Cu4 O1 Se1 (#215) by BLYP (remark: doubtful: the cell and its end members may not have kept one structure) => mixing energy relative to Cu$_2$O and Cu$_2$Se in the Pn$\bar{3}$m structure 8.483 meV atom⁻¹